First-principles data

RbVO$_2$(SO$_4$) (P2$_1$2$_1$2$_1$) by r²SCAN (remark: signs depend on the cell's orientation) => piezoelectric stress coefficient (e14) -0.07 C/m², piezoelectric stress coefficient (e25) -0.02 C/m², piezoelectric stress coefficient (e36) 0.01 C/m²
Sc$_2$CuAl$_3$ intermetallic (R-3m) by GGA-PBEsol => energy of formation -0.5 eV per atom